Simulation summary

crystal & symmetry & theory & result \\
\hline
MnNiSe$_3$ & R-3 & r²SCAN & ħω_p 0.98 eV; rms Fermi velocity ⟨v_F²⟩^(1/2) 2.26 ×10⁵ m/s; electrical resistivity times electron MFP 130 ×10⁻¹⁶ Ω m²; min. plasma freq. 0.96 eV; ħω_p (max) 1.01 eV; best-axis ρλ 129 ×10⁻¹⁶ Ω m² \\
Zn$_4$Cu$_7$Ni & P-1 & r²SCAN & ħω_p 7.25 eV; rms Fermi velocity ⟨v_F²⟩^(1/2) 8.59 ×10⁵ m/s; electrical resistivity times electron MFP 8.38 ×10⁻¹⁶ Ω m²; min. plasma freq. 6.85 eV; ħω_p (max) 7.65 eV; best-axis ρλ 7.69 ×10⁻¹⁶ Ω m² \\
PdLa$_8$As$_3$Te$_4$ & R-3m & r²SCAN+rVV10 & ħω_p 1.92 eV; rms Fermi velocity ⟨v_F²⟩^(1/2) 3.14 ×10⁵ m/s; electrical resistivity times electron MFP 48.3 ×10⁻¹⁶ Ω m²; min. plasma freq. 1.86 eV; ħω_p (max) 2.02 eV; best-axis ρλ 43.3 ×10⁻¹⁶ Ω m² \\
Mn2Zn & I4/mmm & r²SCAN & ħω_p 4.04 eV; rms Fermi velocity ⟨v_F²⟩^(1/2) 3.76 ×10⁵ m/s; electrical resistivity times electron MFP 12.4 ×10⁻¹⁶ Ω m²; min. plasma freq. 2.55 eV; ħω_p (max) 4.61 eV; best-axis ρλ 10.2 ×10⁻¹⁶ Ω m² \\
Bi$_7$In$_6$Ba$_4$ & Im-3m & r²SCAN+rVV10 & ħω_p 2.95 eV; rms Fermi velocity ⟨v_F²⟩^(1/2) 6.67 ×10⁵ m/s; electrical resistivity times electron MFP 41.5 ×10⁻¹⁶ Ω m² \\
Ba$_2$RbTeO$_6$ & P2$_1$/c & r²SCAN & ħω_p 0.42 eV; rms Fermi velocity ⟨v_F²⟩^(1/2) 0.75 ×10⁵ m/s; electrical resistivity times electron MFP 226 ×10⁻¹⁶ Ω m²; min. plasma freq. 0.34 eV; ħω_p (max) 0.45 eV; best-axis ρλ 199 ×10⁻¹⁶ Ω m² \\
IrCuZnGa & F-43m & r²SCAN & ħω_p 7.61 eV; rms Fermi velocity ⟨v_F²⟩^(1/2) 8.82 ×10⁵ m/s; electrical resistivity times electron MFP 8.20 ×10⁻¹⁶ Ω m² \\
CaNiCuGa2 & I-4m2 & r²SCAN & ħω_p 5.89 eV; rms Fermi velocity ⟨v_F²⟩^(1/2) 6.69 ×10⁵ m/s; electrical resistivity times electron MFP 10.0 ×10⁻¹⁶ Ω m²; min. plasma freq. 5.48 eV; ħω_p (max) 6.08 eV; best-axis ρλ 9.11 ×10⁻¹⁶ Ω m² \\
ScRhPtCu & F-43m & r²SCAN & ħω_p 4.75 eV; rms Fermi velocity ⟨v_F²⟩^(1/2) 4.97 ×10⁵ m/s; electrical resistivity times electron MFP 11.9 ×10⁻¹⁶ Ω m² \\
InPt$_2$Hf$_2$ & P4/mbm & r²SCAN & ħω_p 4.43 eV; rms Fermi velocity ⟨v_F²⟩^(1/2) 6.00 ×10⁵ m/s; electrical resistivity times electron MFP 16.1 ×10⁻¹⁶ Ω m²; min. plasma freq. 2.83 eV; ħω_p (max) 6.55 eV; best-axis ρλ 8.02 ×10⁻¹⁶ Ω m² \\
ordered Y$_3$AsTe$_{0.5}$S$_{1.5}$ & C2/m & r²SCAN & ħω_p 3.20 eV; rms Fermi velocity ⟨v_F²⟩^(1/2) 5.37 ×10⁵ m/s; electrical resistivity times electron MFP 27.4 ×10⁻¹⁶ Ω m²; min. plasma freq. 2.78 eV; ħω_p (max) 3.56 eV; best-axis ρλ 23.0 ×10⁻¹⁶ Ω m² \\
ZnPtPdLa & R3m & r²SCAN & ħω_p 4.36 eV; rms Fermi velocity ⟨v_F²⟩^(1/2) 6.51 ×10⁵ m/s; electrical resistivity times electron MFP 17.7 ×10⁻¹⁶ Ω m²; min. plasma freq. 3.25 eV; ħω_p (max) 4.82 eV; best-axis ρλ 15.2 ×10⁻¹⁶ Ω m² \\